{"formula": "ZrNi7", "sg": "P-6m2", "xc": "DFT (PBEsol)", "unit-cell volume [Å³]": 92.12, "number of atoms in the cell": 8}
{"formula": "NiRhF7", "sg": "P-1", "xc": "r2SCAN+U", "unit cell volume (Z = 2) [Å³]": 260.6}
{"formula": "Zr3Al", "sg": "Pm-3m", "xc": "r2SCAN meta-GGA", "cell volume (4 atoms) [Å³]": 83.78}
{"formula": "CoNi", "sg": "R-3m", "xc": "MACE-MPA-0 (machine-learned potential)", "cell volume (hexagonal axes) [Å³]": 65.78, "number of formula units Z": 3}
{"formula": "L12 trinickel aluminide", "xc": "HSE06 hybrid DFT", "remark": "doubtful", "conventional cell volume (4 atoms) [Å³]": 44.45}
{"formula": "Na2Cr2B2O7", "sg": "P21/m", "xc": "PBE+U", "cell volume [Å³]": 298.5, "number of atoms in the cell": 26}
{"formula": "Li2MgMnF6", "sg": "R3", "xc": "DFT (PBE)", "cell volume (hexagonal axes) [Å³]": 660.6, "number of formula units Z": 6}
{"formula": "SrLuF5", "sg": "C2/c", "xc": "r2SCAN meta-GGA", "conventional cell volume [Å³]": 371.0, "number of atoms in the cell": 28}
{"formula": "In2AuSb3", "sg": "P-3m1", "xc": "DFT (PBEsol)", "unit cell volume (6 atoms) [Å³]": 155.8}
{"formula": "rock-salt CsF", "sg": "Fm-3m", "xc": "HSE06+D3", "volume of the conventional unit cell [Å³]": 210.6, "number of formula units Z": 4}
{"formula": "Cu4Pt4Au", "sg": "Imm2", "xc": "PET-OMAD-S (machine-learned potential)", "unit-cell volume (Z = 2) [Å³]": 247.3}
{"formula": "TiAg", "sg": "P4/nmm", "xc": "DFT (PBE)", "unit cell volume [Å³]": 68.75, "number of atoms in the cell": 4}
{"formula": "CdAs2O6 (cadmium metaarsenate)", "sg": "P-31m", "xc": "SevenNet-l3i5+D3(BJ) (machine-learned potential)", "unit cell volume [Å³]": 102.1, "number of atoms in the cell": 9, "volume per atom [Å³]": 11.34}
{"formula": "Co6N", "sg": "P-31m", "xc": "r2SCAN meta-GGA", "volume of the unit cell (Z = 1) [Å³]": 71.85}
{"formula": "L10 FePt", "sg": "P4/mmm", "xc": "vdW-DF3-opt2", "volume of the unit cell (Z = 1) [Å³]": 27.26}
{"formula": "Sn5SiN8", "sg": "R-3m", "xc": "DFT (PBEsol)", "unit cell volume (hexagonal axes) [Å³]": 516.4, "number of atoms in the cell": 42}